{"formula": "trigonal MgBe2P2", "sg": "P-3m1", "xc": "r2SCAN", "unit cell volume [Å³]": 71.30, "number of formula units Z": 1, "volume per atom [Å³]": 14.26}
{"formula": "rhombohedral ScInO3", "sg": "R32", "xc": "SevenNet-l3i5+D3(BJ) (machine-learned potential)", "unit cell volume (hexagonal axes) [Å³]": 371.9, "number of atoms in the cell": 30}
{"formula": "monoclinic RbBaNiO3", "sg": "P21/m", "xc": "r2SCAN+U", "unit cell volume [Å³]": 225.1, "number of atoms in the cell": 12}
{"formula": "orthorhombic In3Ga2As5", "sg": "Imm2", "xc": "HSE06", "unit cell volume [Å³]": 523.2, "number of formula units Z": 2}
{"formula": "C15 TiCo2", "sg": "Fd-3m", "xc": "LDA", "unit cell volume (24 atoms) [Å³]": 273.5}
{"formula": "monoclinic Ca3TaO6", "sg": "C2/m", "xc": "AM05", "unit cell volume (Z = 2) [Å³]": 271.1}
{"formula": "tetragonal LuSc3In4", "sg": "I4/mmm", "xc": "PET-MAD-S 1.6 (machine-learned potential)", "unit cell volume [Å³]": 366.1, "number of formula units Z": 2}
{"formula": "orthorhombic Yb2Ag3RuSi4", "sg": "C222", "xc": "PBEsol", "unit cell volume [Å³]": 346.9, "number of atoms in the cell": 20}